Computed values

- cristobalite-like boron phosphate: PBEsol unit cell volume (Z = 2) 128.2 Å³
- Pd2IrLa3Mg3 in P-62m, no. 189: PBEsol unit cell volume 205.1 Å³, number of formula units Z 1